First-principles data

Calculations on SnTe2 (Pa-3) with PBEsol yield a cell volume V of 417.4 Å³ and a number of formula units Z of 4.
Calculations on Co2Ni4Cu3Pt (C2) with PBEsol yield a cell volume V of 223.7 Å³ and a number of formula units Z of 2.
With LDA, we obtain for Bi5SbSe6 (P3m1) a cell volume V of 340.4 Å³, a number of formula units Z of 1 and a volume per atom of 28.36 Å³.
With WC, we obtain for Cd2Zn3S4Se (R3m) a cell volume V (hexagonal axes) of 655.6 Å³, a number of formula units Z of 3 and a volume per atom of 21.85 Å³.
Calculations on Sc3FeRh2 (P4/mmm) with PET-OMat-S (machine-learned potential) yield a cell volume V of 97.69 Å³ and a number of atoms in the cell of 6.
Calculations on Cs4Au2SbP (Amm2) with r2SCAN yield a cell volume V of 623.0 Å³ and a number of formula units Z of 2.
Calculations on Yb2SO (P4/mmm) with MACE-MPA-0 (machine-learned potential) yield a cell volume V of 72.07 Å³ and a number of atoms in the cell of 4.
With r2SCAN, we obtain for Zr3Cu3SiGe2 (P-62m) a cell volume V of 143.7 Å³ and a number of formula units Z of 1.
With r2SCAN, we obtain for RbWP2F (P4/mmm) a cell volume V of 100.7 Å³, a number of formula units Z of 1 and a volume per atom of 20.14 Å³.
With PET-OMat-S (machine-learned potential), we obtain for HfSn5O6 (P-6) a cell volume V (Z = 1) of 200.3 Å³.
Calculations on GaCuO2 (C2/m) with MACE-MPA-0+D3(BJ) (machine-learned potential) yield a cell volume V (8 atoms) of 89.42 Å³.
With BEEF-vdW, we obtain for HfPd2Te6 (R-3) a cell volume V (hexagonal axes) of 789.6 Å³ and a number of formula units Z of 3.
With PBEsol, we obtain for ordered Ba0.5Sr0.5LaTi2O6 (I4/mmm) a cell volume V of 482.9 Å³ and a number of atoms in the cell of 40.
Calculations on Cd3Te2Se (Cm) with PBE+D3(BJ) yield a cell volume V (24 atoms) of 793.1 Å³.
With PBEsol, we obtain for Cu3S4 (Fd-3m) a cell volume V of 892.8 Å³ and a number of formula units Z of 8.
Calculations on Sc4RhCo2Mg (R-3m) with PET-OMat-S (machine-learned potential) yield a cell volume V (hexagonal axes, Z = 3) of 413.1 Å³.
With r2SCAN, we obtain for ordered Hf0.25Ti0.75Ru (Pmmm) a cell volume V of 120.5 Å³ and a number of atoms in the cell of 8.
With PBEsol, we obtain for Mg2RuCu (P4/mmm) a cell volume V (Z = 1) of 58.79 Å³.
Calculations on ordered Cd0.125Hg0.375Zn0.5Se (P3m1) with LDA yield a cell volume V of 396.8 Å³ and a number of atoms in the cell of 16.
Calculations on Li2SrH4 (Cmmm) with r2SCAN yield a cell volume V of 176.5 Å³, a number of formula units Z of 2 and a volume per atom of 12.61 Å³.
Calculations on Ba3Al2WO9 (P-3m1) with PBEsol yield a cell volume V (Z = 1) of 182.9 Å³.
With r2SCAN+rVV10, we obtain for Ir2PtPd (P4/mmm) a cell volume V of 57.83 Å³, a number of atoms in the cell of 4 and a volume per atom of 14.46 Å³.
With r2SCAN+U, we obtain for VSbO5 (C2/c) a cell volume V of 402.9 Å³ and a number of atoms in the cell of 28.
With r2SCAN, we obtain for Sr2VO3(PO4) (Cm) a cell volume V (22 atoms) of 342.8 Å³.